Computed values

Co₄Pd (Immm); GAM; energy of formation: 0.05 eV per atom
CaAl₂TiN₄ (Pc); HSE06 hybrid DFT; energy of formation: -1.37 eV per atom
Co₂PdAl₄ (Imm2); OFR2 (remark: doubtful: it includes the strain energy of another functional's geometry); energy of formation: -0.35 eV per atom
Ni₂GaZn (P6₃/mmc); HSE06 hybrid DFT (remark: doubtful: it includes the strain energy of another functional's geometry); energy of formation: -0.24 eV per atom
FePtNi (Amm2); DFT (PBEsol); energy of formation: -0.15 eV per atom
U8NbMo2Tc (Pmmm); r2SCAN+rVV10; energy of formation: 0.00 eV per atom
Mn₅SSe₃Te (R3m); SevenNet-l3i5 (machine-learned potential) (remark: not the ground state); energy of formation: -0.34 eV per atom
VNi₅ (F4̄3m); AM05 (remark: doubtful: it includes the strain energy of another functional's geometry); energy of formation: -0.04 eV per atom
NaCu₂NiCl₆ (P1̄); r2SCAN+U; energy of formation: -1.04 eV per atom
La₃PdZn₂ (P4/mmm); r2SCAN meta-GGA; energy of formation: -0.48 eV per atom
Ba₃Ca₂Ge₂N₆ (C2/c); r2SCAN meta-GGA; energy of formation: -0.84 eV per atom
Y₈C₃Te₂ (C2/m); r2SCAN meta-GGA; energy of formation: -0.70 eV per atom